Task: estimate the SevenNet-l3i5 (machine-learned potential) result for ordered Sn₀.₅Ge₀.₅S₀.₅Se₀.₅ [P3m1].
Answer: volume of the conventional unit cell (4 atoms) 106.2 Å³

Q: What does SevenNet-l3i5 (machine-learned potential) give for Pt₃Cu₂ [R3̄m]?
A: The unit cell volume (hexagonal axes) is 215.2 Å³, the number of atoms in the cell is 15 and the volume per atom is 14.35 Å³.

Q: What does GGA-PBEsol give for In₂GaAlAs₄ [Pm]?
A: The unit cell volume is 203.1 Å³ and the number of formula units Z is 1.

Task: estimate the rVV10 result for C₂₂H₁₄N₂ [P2₁/c].
Answer: conventional cell volume 692.5 Å³ and number of formula units Z 2